Calculated properties

* C15 ZrCo2 (space group Fd-3m), +0.8% uniaxial strain along [001]: r2SCAN meta-GGA mass density 8.654 g/cm³, mean distance to the closest neighbouring atom 2.552 angstrom, shortest Co–neighbor distance in the first coordination shell 2.412 angstrom, longest Co–X distance (X = first-shell neighbor) 2.425 angstrom, average lateral strain -0.255 %; vs lab value: unstrained ZrCo2 (Fd-3m): density 8.46 g/cm³